When CoCeNa2F8 (space group P2/m) is calculated with r²SCAN+U, the max. atomic-sphere spin moment ms is 2.62 μ_B.
When AuAgPt2 (space group P4mm) is calculated with r2SCAN meta-GGA, the reflectivity at 450 nm is 60 %, the reflectivity at 550 nm is 64 %, the reflectivity at 633 nm is 67 % and the reflectivity at 650 nm is 67 %.
When FeNiTaB metallic glass (atomic ratio Fe:Ni:Ta:B = 64:18:8:10) is calculated with r2SCAN meta-GGA (remark: a learned potential made the glass), the density is 8.87 g/cm^3.
We ran r2SCAN meta-GGA on AgSmAs2 (space group Pnma) and found that its plasma frequency ωp is 2.39 eV, its root-mean-square Fermi velocity is 6.37 ×10⁵ m/s, its figure of merit ρ0λ is 58.7 ×10⁻¹⁶ Ω m², its minimum plasma frequency is 0.72 eV, its maximum plasma energy ħω_p is 3.38 eV and its ρ0λ along the best axis is 31.6 ×10⁻¹⁶ Ω m².
When a (0001) slab of D019 yttrium trialuminide is calculated with r2SCAN meta-GGA, the E_vac − EF is 4.02 eV.
We ran r2SCAN meta-GGA on CuPt3Ta (space group C2/c) and found that its DOS at EF is 0.45 per eV per atom.
We ran r2SCAN meta-GGA on AlRu2Ca2 (space group Immm) and found that its B0 is 86 GPa.
When Zn3Cd3Se5Te (space group P3m1) is calculated with r2SCAN meta-GGA, the ΔEf is -0.73 eV atom⁻¹.
We ran a fit to the RPA's screening (on r²SCAN's bands) on C6H5O4N3 (space group P21/c) and found that its screening parameter μ is 1.29 Å⁻¹.
When electron carriers in tetragonal perovskite strontium hafnate is calculated with HSE06 + SOC, the Seebeck coefficient at 300 K and a carrier concentration of 1e+18 cm⁻³ is -458 μV/K, the Seebeck coefficient at 300 K and a carrier concentration of 1e+19 cm⁻³ is -267 μV/K, the Seebeck coefficient at 300 K and a carrier concentration of 1e+20 cm⁻³ is -122 μV/K and the Seebeck coefficient at 300 K and a carrier concentration of 1e+21 cm⁻³ is -41 μV/K.
When CdBiSe2Br (space group Pnma) is calculated with r²SCAN+rVV10 shifted to the HSE06 gap, the a-axis refractive index at 589 nm is 3.28, the refractive index for 589 nm light polarised parallel to the b-axis is 3.78 and the nc(589 nm) is 3.45.
We ran r2SCAN meta-GGA on Sn4NiCo3Nb4 (space group P-43m) and found that its density is 8.57 g/cm^3, its signed distance to the hull of all other phases (positive above) is 27 meV/atom, its cohesive energy is 5.03 eV atom⁻¹ and its N(EF) is 0.54 per eV per atom.
We ran r2SCAN meta-GGA on Sr9In3N2 (space group P-3m1) and found that its average volume of strontium atoms by Bader partitioning is 23.7 Å3, its average volume of indium atoms by Bader partitioning is 64.9 Å3 and its average volume of nitrogen atoms by Bader partitioning is 21.2 Å3.
We ran r2SCAN meta-GGA on a disordered solid solution of Ti0.5Ta1.5AlC (space group P6_3/mmc) and found that its mixing energy is -30.0 meV/atom, its interaction parameter Ω is -0.320 eV per shared site, its density is 9.82 g/cm^3 and its excess volume relative to Vegard's law is -0.2 %.
We ran r2SCAN meta-GGA on Ru2BaO6 (space group P-31m) and found that its ΔEf is -1.67 eV atom⁻¹.
When PrK2Br5 (space group Pnma) is calculated with r²SCAN+rVV10, the average K Bader charge is 0.85 e, the average Pr Bader charge is 2.06 e and the average Br Bader charge is -0.75 e.
When half-Heusler HfPdSn (space group F-43m) is calculated with r²SCAN + SOC, the SOC-induced split-off energy of the valence band is 0.001 eV, the spin-orbit-induced spin splitting in the valence band is 37 meV, the conduction-band spin splitting is 0.00 meV and the spin-splitting parameter α of the conduction band is 0.06 eV Å.
We ran PET-OMat-S (machine-learned potential) on La3Te2S (space group P-3m1) (at 2 gigapascals) and found that its volume is 30.0 Å³/atom.
When HfZr2Fe3 (space group P4/mmm) is calculated with r2SCAN meta-GGA, the second-order elastic constant C11 is 268 GPa, the second-order elastic constant C12 is 73.0 GPa, the second-order elastic constant C13 is 62.9 GPa, the second-order elastic constant C33 is 270 GPa, the second-order elastic constant C44 is 46.0 GPa and the second-order elastic constant C66 is 54.1 GPa.
When Ir4Ru3Fe (space group C2/m) is calculated with r2SCAN meta-GGA, the DOS at the Fermi level (SOC included) is 0.89 per eV per atom and the cohesive energy Ec including the spin-orbit interaction is 6.08 eV atom⁻¹.
When Sr2CuN (space group Cmcm) is calculated with r2SCAN meta-GGA, the number of 3d electrons per copper atom in filled states is 9.9, the mean energy of the filled copper 3d states measured from the Fermi level is -2.39 eV, the number of 2p electrons per nitrogen atom in filled states is 4.8 and the mean energy of the filled nitrogen 2p states measured from the Fermi level is -1.18 eV.
We ran r²SCAN+rVV10 on UCl3·6H2O (space group P2/c) and found that its shear modulus μ is 9.3 GPa, its E-modulus is 24.8 GPa, its ν is 0.34, its density is 3.00 g/cm^3, its bulk modulus B is 24.9 GPa and its universal anisotropy index A^U is 0.65.
We ran r²SCAN+U+rVV10 on PbMn5Cl12 (space group C2/m) and found that its number of 6s electrons per lead atom in filled states is 2.0, its barycentre of the filled part of the Pb 6s band referenced to the valence band edge Ev is -6.00 eV, its number of 6p electrons per lead atom in filled states is 1.3, its number of 3d electrons per manganese atom in filled states is 5.2, its barycentre of the filled part of the Mn 3d band referenced to the valence band edge Ev is -2.83 eV and its number of 3p electrons per chlorine atom in filled states is 5.6.
When Sr2FeCrO6 (space group P1) is calculated with r²SCAN+U, the CBM effective mass is 2.70 m_0.